First-principles data

Formula  Symmetry  Functional  Remark  Result  experiment
ZrHg  P4/mmm  r²SCAN  -  E_hull 0.0 meV/atom; DOS at the Fermi level 0.55 per eV per atom; unrenormalised electronic heat capacity coefficient 2.58 mJ/(mol K²); ρ_calc 11.35 g/cm³; SOC-corrected formation energy -0.318 eV/atom  -
In2BiSb  P-4m2  r²SCAN+rVV10  -  E_hull 4 meV/atom; cohesive energy (E_coh) 2.78 eV/atom; DOS at the Fermi level 0.005 per eV per atom; unrenormalised electronic heat capacity coefficient 0.044 mJ/(mol K²); ρ_calc 6.42 g/cm³; SOC-corrected formation energy -0.109 eV/atom  -
Y5Pd6  Cmmm  r²SCAN  -  E_hull 53 meV/atom; cohesive energy (E_coh) 4.99 eV/atom; DOS at the Fermi level 0.63 per eV per atom; unrenormalised electronic heat capacity coefficient 16.3 mJ/(mol K²); ρ_calc 7.46 g/cm³  -
Pb6S5  C2/m  r²SCAN+rVV10  -  E_hull 100 meV/atom; cohesive energy (E_coh) 3.60 eV/atom; DOS at the Fermi level 0.05 per eV per atom; unrenormalised electronic heat capacity coefficient 1.3 mJ/(mol K²); ρ_calc 7.78 g/cm³; SOC-corrected formation energy -0.410 eV/atom  -
Fe2RuGa  F-43m  r²SCAN  -  E_hull 43 meV/atom; cohesive energy (E_coh) 4.76 eV/atom; DOS at the Fermi level 0.57 per eV per atom; unrenormalised electronic heat capacity coefficient 5.40 mJ/(mol K²); ρ_calc 9.17 g/cm³  -
SrLaIn6  P4/mmm  r²SCAN  -  E_hull 62 meV/atom; cohesive energy (E_coh) 3.00 eV/atom; DOS at the Fermi level 0.56 per eV per atom; unrenormalised electronic heat capacity coefficient 10.56 mJ/(mol K²); ρ_calc 6.91 g/cm³  -
Y2TiPt3Ge4  P-4m2  r²SCAN  -  E_hull 102 meV/atom; cohesive energy (E_coh) 5.48 eV/atom; DOS at the Fermi level 0.36 per eV per atom; unrenormalised electronic heat capacity coefficient 8.4 mJ/(mol K²); ρ_calc 9.84 g/cm³; SOC-corrected formation energy -0.928 eV/atom  -
MnCo2ZnN  P4/mmm  r²SCAN  -  E_hull 87 meV/atom; cohesive energy (E_coh) 3.96 eV/atom; DOS at the Fermi level 0.53 per eV per atom; unrenormalised electronic heat capacity coefficient 6.20 mJ/(mol K²); ρ_calc 7.68 g/cm³  -
damiaoite (PtIn2)  -  r²SCAN  -  E_hull 0.0 meV/atom; cohesive energy (E_coh) 4.10 eV/atom; DOS at the Fermi level 0.37 per eV per atom; unrenormalised electronic heat capacity coefficient 2.58 mJ/(mol K²); ρ_calc 10.74 g/cm³; SOC-corrected formation energy -0.589 eV/atom  density = 10.94 g/cm³ (damiaoite)
SmZnSn  P63/mmc  r²SCAN  4f levels left out  E_hull 0.0 meV/atom; DOS at the Fermi level 0.17 per eV per atom; unrenormalised electronic heat capacity coefficient 1.17 mJ/(mol K²); ρ_calc 7.72 g/cm³; SOC-corrected formation energy -0.731 eV/atom  -
Hf3Cu2In3  P-62m  r²SCAN  -  E_hull 35 meV/atom; cohesive energy (E_coh) 4.50 eV/atom; DOS at the Fermi level 0.59 per eV per atom; unrenormalised electronic heat capacity coefficient 11.04 mJ/(mol K²); ρ_calc 10.96 g/cm³; SOC-corrected formation energy -0.240 eV/atom  -
Ba3RhPd  P2_1/m  r²SCAN  -  E_hull 50 meV/atom; cohesive energy (E_coh) 3.45 eV/atom; DOS at the Fermi level 0.58 per eV per atom; unrenormalised electronic heat capacity coefficient 6.85 mJ/(mol K²); ρ_calc 6.01 g/cm³  -